r2SCAN run on AgSn (P6₃/mmc) finished: cell volume V = 92.48 Å³, number of formula units Z = 2
optB86b-vdW run on Mg3Rh3Ge (R-3m) finished: cell volume V (hexagonal axes, 21 atoms) = 338.9 Å³
r²SCAN+SOC run on Fr4ZnP2 (R-3m) finished: cell volume V (hexagonal axes) = 947.9 Å³, number of formula units Z = 3, volume per atom = 45.14 Å³
revPBE run on Heusler Rh₂CuSn (Fm-3m) finished: cell volume V (16 atoms) = 244.0 Å³
r²SCAN+rVV10 run on L12 Fe3Pt (Pm-3m) finished: cell volume V (4 atoms) = 52.08 Å³
r2SCAN run on CuGa2Ge2P5 (C2) finished: cell volume V (20 atoms) = 391.2 Å³
r²SCANh run on La₇Ag₈ScO₁₆ (P-1) finished: cell volume V (Z = 1) = 594.9 Å³
r2SCAN run on KSrFe₄As₄ (P4/mmm) finished: cell volume V (Z = 1) = 207.8 Å³, volume per atom = 20.78 Å³
PBE run on CrMnB₄ (P-6m2) finished: cell volume V (Z = 1) = 47.58 Å³
PET-OMAD-S+D3(BJ) (machine-learned potential) run on LiZnAsO4 (I-4) finished: cell volume V (Z = 2) = 176.0 Å³, volume per atom = 12.57 Å³
r2SCAN run on boron thiophosphate (BPS₄) (I-4) finished: cell volume V = 229.9 Å³, number of atoms in the cell = 12
HSE06 run on Co₂RuSi₂ (Fmmm) finished: cell volume V = 237.6 Å³, number of formula units Z = 4
r2SCAN run on chromium(III) chloride (CrCl₃) (R-3c) finished: cell volume V (hexagonal axes, 24 atoms) = 494.2 Å³
r2SCAN run on NaC₂S₂ (C2/m) finished: cell volume V (Z = 4) = 439.5 Å³, volume per atom = 21.98 Å³
r2SCAN run on Sc₇Ga₂Te₂ (Imm2) finished: cell volume V = 501.2 Å³, number of formula units Z = 2
SevenNet-0 (machine-learned potential) run on AuAg (P-6m2) finished: cell volume V = 36.13 Å³, number of atoms in the cell = 2
PBE run on SnSiO₄ (Pnc2) finished: cell volume V = 124.2 Å³, number of formula units Z = 2
r2SCAN run on MgZr₆Fe₂ (Immm) finished: cell volume V (36 atoms) = 738.4 Å³
r2SCAN run on ordered W₀.₇₅Mo₀.₂₅B (Pmm2) finished: cell volume V (8 atoms) = 82.64 Å³
PBEsol run on Rb2TeI6 (Fm-3m) finished: cell volume V (Z = 4) = 1524 Å³
MACE-MPA-0 (machine-learned potential) run on ordered Cd₀.₇₅Hg₀.₂₅S₀.₂₅Te₀.₇₅ (R3m) finished: cell volume V (hexagonal axes) = 814.4 Å³, number of atoms in the cell = 24
r²SCAN+rVV10 run on zinc cyanamide (ZnCN₂) (I-4m2) finished: cell volume V = 102.5 Å³, number of formula units Z = 2
PBEsol run on MgSc₄PdCu₂ (R-3m) finished: cell volume V (hexagonal axes, Z = 3) = 433.4 Å³
PBEsol run on U₂PdC₂ (I4/mmm) finished: cell volume V = 149.5 Å³, number of atoms in the cell = 10
HSE06 run on ordered Ba₀.₇₅Ca₀.₂₅Te (Cmmm) finished: cell volume V (16 atoms) = 653.5 Å³
SOGGA11 run on SnGeTiO₆ (P312) finished: cell volume V = 96.55 Å³, number of formula units Z = 1
PBEsol run on Ta3Nb4C2N5 (R3m) finished: cell volume V (hexagonal axes, 42 atoms) = 448.8 Å³
PET-OMat-S (machine-learned potential) run on WPt₂Co (Cmcm) finished: cell volume V (Z = 4) = 229.4 Å³, volume per atom = 14.34 Å³
r2SCAN run on strontium yttrium oxide (SrY₂O₄) (Cmcm) finished: cell volume V (28 atoms) = 416.1 Å³
r²SCAN+rVV10 run on TlOsOBr₄ (C2/m) finished: cell volume V = 340.9 Å³, number of formula units Z = 2
MACE-MPA-0 (machine-learned potential) run on BaLa₂O₄ (Cmcm) finished: cell volume V (28 atoms) = 521.5 Å³, volume per atom = 18.62 Å³
PBE+D3(BJ) run on AuAlSSe (Pmm2) finished: cell volume V (Z = 1) = 82.64 Å³